DFT results

CrB-type strontium monogermanide by r2SCAN meta-GGA (remark: metallic, and in good metals electrons carry most of the heat) -> electronic thermal conductivity by Wiedemann Franz at 300 K 20 W/(m K), bulk over shear modulus 1.37, longitudinal sound speed 4.25 km/s, transverse sound speed 2.59 km/s, mean sound speed 2.86 km/s, Debye temperature 277 K, minimum lattice thermal conductivity 0.56 W/(m K)